Simulation summary

We ran r²SCANh on Sr24Sb8(BSeO2)(BO3)7 (space group Amm2) and found that its unit cell volume (Z = 2) is 2767 Å³.
We ran DFT-PBE on AlGaN3Sc (space group #44) and found that its unit cell volume is 120.0 Å³ and its number of atoms in the cell is 12.
When CoPd (space group #187) is calculated with MEAM (force field), the cell volume V is 26.32 Å³ and the number of atoms in the cell is 2.
We ran vdW-DF2 on ytterbium (space group #225) and found that its unit cell volume is 146.6 Å³ and its number of atoms in the cell is 4.
When AgGa5Te8 (space group #111) is calculated with r²SCAN+rVV10, the cell volume V is 429.5 Å³, the number of formula units Z is 1 and the volume per atom is 30.68 Å³.
We ran DFT-PBEsol on CuPSSi (space group #160) and found that its volume of the unit cell (hexagonal axes, Z = 3) is 209.5 Å³.
When AuNaSe2 (space group #14) is calculated with DFT-PBEsol, the cell volume V (16 atoms) is 380.2 Å³.
When AlGa2InP4 (space group #8) is calculated with DFT-PBEsol, the conventional cell volume is 342.9 Å³, the number of formula units Z is 2 and the volume per atom is 21.43 Å³.
When hcp silver (space group #194) is calculated with rSCAN, the volume of the unit cell (2 atoms) is 34.60 Å³ and the volume per atom is 17.30 Å³.
We ran r²SCAN+rVV10 on Cd2Hg2MgSe5 (space group #119) and found that its conventional cell volume is 562.8 Å³ and its number of formula units Z is 2.
When Al2SbBi (space group P-4m2) is calculated with MS0, the cell volume V (4 atoms) is 123.8 Å³.
We ran DFT-PBEsol on Nb4Si (space group #11) and found that its unit cell volume (40 atoms) is 672.4 Å³.
When BaO6PbZr2 (space group #38) is calculated with DFT-PBE, the unit cell volume (20 atoms) is 299.8 Å³.
When tin dioxide (space group #20) is calculated with RPBE+D3, the cell volume V is 535.4 Å³, the number of atoms in the cell is 24 and the volume per atom is 22.31 Å³.
We ran hybrid DFT (HSE06) on CaGa3LaO7 (space group #35) and found that its unit-cell volume (48 atoms) is 669.6 Å³.
When AlB5N3P3 (space group #38) is calculated with r²SCAN+D3(BJ), the unit-cell volume is 311.6 Å³ and the number of atoms in the cell is 24.